Task: estimate the DFT-r2SCAN result for AuNi4In3 (P-6m2, #187) (remark: doubtful).
Answer: unit-cell volume 134.6 Å³ and number of atoms in the cell 8

Q: What does DFT-r2SCAN give for NbAl2 (P6/mmm)?
A: The unit-cell volume (3 atoms) is 48.49 Å³.

Q: What does AM05 give for Ti3ZrO8 (Amm2, #38)?
A: The unit-cell volume (24 atoms) is 269.8 Å³.

Task: estimate the DFT-r2SCAN result for LiCaAl4 (F-43m, #216).
Answer: unit-cell volume 477.1 Å³ and number of formula units Z 4

Task: estimate the DFT-PBE result for URuB4 (Cmmm, #65).
Answer: unit-cell volume (Z = 4) 242.2 Å³

Q: What does r2SCAN+U give for Sr2Mn2O5 (P4/mmm, #123)?
A: The unit-cell volume is 115.5 Å³ and the number of atoms in the cell is 9.

Q: What does SevenNet-l3i5 (machine-learned potential) give for 4H-BaRuO3 (P63/mmc)?
A: The unit-cell volume (20 atoms) is 282.2 Å³.

Q: What does DFT-r2SCAN give for apatite-type Ca5V3O12Cl?
A: The unit-cell volume (Z = 2) is 599.3 Å³.

Q: What does PET-OMat-S (machine-learned potential) give for InB4N5 (Imm2, #44)?
A: The unit-cell volume (Z = 2) is 149.1 Å³.

Task: estimate the DFT-PBE result for HgTe (Pm-3m, #221).
Answer: unit-cell volume 55.19 Å³ and number of formula units Z 1

Q: What does DFT-HSE06 give for NbRu2Pt (C2/m, #12)?
A: The unit-cell volume is 116.2 Å³ and the number of atoms in the cell is 8.

Q: What does DFT-PBEsol give for Rh3Pt (Imm2, #44)?
A: The unit-cell volume is 112.5 Å³ and the number of atoms in the cell is 8.

Task: estimate the DFT-r2SCAN result for CeNi3In6 (Pmmn).
Answer: unit-cell volume 398.2 Å³ and number of atoms in the cell 20

Task: estimate the LAK result for Th3P4-type Zr3N4.
Answer: unit-cell volume (28 atoms) 322.0 Å³

Q: What does vdW-DF2 give for cubic PrH2?
A: The unit-cell volume is 181.7 Å³ and the number of formula units Z is 4.

Task: estimate the r2SCAN+rVV10 result for Ca2BiI (R-3m).
Answer: unit-cell volume (hexagonal axes, 12 atoms) 421.6 Å³

Q: What does DFT-HSE06 give for HgCl2 (Pnma, #62) (remark: it relaxed far from the starting structure)?
A: The unit-cell volume is 389.5 Å³ and the number of atoms in the cell is 12.

Q: What does DFT-r2SCAN give for InBPSb (P3m1, #156)?
A: The unit-cell volume (4 atoms) is 87.42 Å³ and the volume per atom is 21.86 Å³.

Q: What does DFT-r2SCAN give for TiCuAl2 (R3m)?
A: The unit-cell volume (hexagonal axes, Z = 3) is 178.1 Å³.

Task: estimate the r2SCAN+rVV10 result for 3R-CaGe2.
Answer: unit-cell volume (hexagonal axes) 212.2 Å³ and number of atoms in the cell 9

Q: What does DFT-PBE give for TaMo2 (I4/mmm, #139)?
A: The unit-cell volume (6 atoms) is 98.95 Å³.

Task: estimate the N12 result for PtRhCu10 (C2/m, #12).
Answer: unit-cell volume (24 atoms) 290.7 Å³

Task: estimate the MACE-MPA-0 (machine-learned potential) result for Mn2Fe2NiPd2 (I4mm, #107).
Answer: unit-cell volume 179.8 Å³ and number of atoms in the cell 14

Task: estimate the DFT-PBEsol result for MgZn3Te4 (Pm, #6).
Answer: unit-cell volume 233.9 Å³, number of formula units Z 1 and volume per atom 29.23 Å³

Q: What does PET-OMat-S (machine-learned potential) give for Ba2SnTeS6 (Pmn2_1, #31)?
A: The unit-cell volume is 551.1 Å³ and the number of formula units Z is 2.

Q: What does SevenNet-l3i5+D3(BJ) (machine-learned potential) give for Sr2ZrSnO6 (P2_1/c, #14)?
A: The unit-cell volume is 276.0 Å³ and the number of atoms in the cell is 20.

Task: estimate the r2SCAN+rVV10 result for LaOBr2 (C2/m).
Answer: unit-cell volume 386.7 Å³ and number of atoms in the cell 16

Q: What does DFT-r2SCAN give for LaIr3B2 (P6/mmm, #191)?
A: The unit-cell volume (Z = 1) is 83.40 Å³.

Q: What does DFT (LDA) give for Pt3Au (Pm-3m, #221)?
A: The unit-cell volume is 60.92 Å³ and the number of atoms in the cell is 4.

Q: What does DFT-r2SCAN give for LuGa7(BF4)8 (I-42m, #121)?
A: The unit-cell volume (96 atoms) is 1683 Å³.

Q: What does PBEsol+D3 give for F (R-3m)?
A: The unit-cell volume (hexagonal axes) is 90.26 Å³ and the number of atoms in the cell is 6.

Task: estimate the PET-OMat-S (machine-learned potential) result for LuAuGe (P6_3mc, #186).
Answer: unit-cell volume 121.6 Å³, number of formula units Z 2 and volume per atom 20.27 Å³